Simulation summary

| compound | space group | case | theory | remark | result |
|---|---|---|---|---|---|
| Co9WTa2 | R3m | - | PBEsol | - | density of states N(E) averaged over approximately EF ± 0.4 eV 0.972 states/eV per atom |
| MgCo4P8O28 | P1 | - | r2SCAN+U shifted to the HSE06 gap | - | calculated excess of the optical onset over the energy gap 0.02 eV; direct optical absorption onset E_onset at 10 μm⁻¹ 1.03 eV; direct contribution to the absorption coefficient at 589 nm 6.3 per μm; ideal solar cell efficiency for a 0.5 μm thick absorber with direct absorption only 30.2 % |
| TaYN2O | P3221 | - | MACE-MPA-0 (machine-learned potential) | - | atomic volume 12.7 Å3/atom |
| Lu2PbTe4 | P2/m | - | r2SCAN+rVV10 | - | electron DOS effective mass 1.3 m₀; conduction band effective density of states Nc at 300 K 3.6e+19 cm^-3; energy of the next conduction band above the lowest one 0.11 eV; hole eff. mass 0.45 m₀; density-of-states mass md* for holes 1.0 m₀; effective density of states in the valence band at 300 K 2.7e+19 cm^-3 |
| NiNb4Si | P4/mcc | - | r²SCAN | - | L* (CIELAB colour) 82; redness (a*) -2; b* value 5; CIELAB chroma C* 5 |
| wadsleyite (Mg2SiO4) | Imma | electrons | HSE06 + spin-orbit coupling | - | absolute Seebeck coefficient S(T = 900 K) at doping level N = 1e+18 cm⁻³ -519 μV/K; absolute Seebeck coefficient S(T = 900 K) at doping level N = 1e+19 cm⁻³ -322 μV/K; absolute Seebeck coefficient S(T = 900 K) at doping level N = 1e+20 cm⁻³ -143 μV/K |
| Co66B23P11 metallic glass | - | - | r²SCAN | a learned potential made the glass | specific heat capacity in the harmonic approximation at 100 K 0.221 J g⁻¹ K⁻¹; specific heat capacity in the harmonic approximation at 150 K 0.324 J g⁻¹ K⁻¹; specific heat capacity in the harmonic approximation at 200 K 0.391 J g⁻¹ K⁻¹; specific heat capacity in the harmonic approximation at 250 K 0.435 J g⁻¹ K⁻¹; specific heat capacity in the harmonic approximation at 300 K 0.464 J g⁻¹ K⁻¹; specific heat capacity in the harmonic approximation at 400 K 0.499 J g⁻¹ K⁻¹ |
| SmLiS2 | R-3m | - | r2SCAN shifted to the HSE06 gap | - | long-wavelength refractive index 2.34; high-frequency relative permittivity 5.48; index of refraction n for 589 nm light 2.47; long-wavelength Δn 0.099; Δn at 589 nm 0.118; Vd 14 |